crystal, space group, theory, average bond length from P to its 3 closest atoms [Å], average bond length from As to its 3 closest atoms [Å]
Rb2Cs2Zn4AsP3, "Cm, No. 8", HSE06 hybrid DFT, 2.388, 2.442